Simulation summary

AgCuHgGeS4 (I-4), (101) surface, terminated by half a layer of Hg, with S beneath, from the bulk band edges | r2SCAN meta-GGA | E_vac − E_CBM 5.00 eV
MgNiO2 (I41/amd), (101) surface, ending in NiO over MgO, from the bulk band edges | HSE06 hybrid DFT | E_vac − E_CBM 1.25 eV
Lu2WO6 (P2/c), (10-1) surface, terminated by 2 O, with W beneath, from the bulk band edges | HSE06 hybrid DFT | E_vac − E_CBM 4.03 eV
double perovskite Sr2InTaO6, (010) surface, O-terminated, with O and SrO beneath, from the bulk band edges | HSE06 hybrid DFT | E_vac − E_CBM 1.72 eV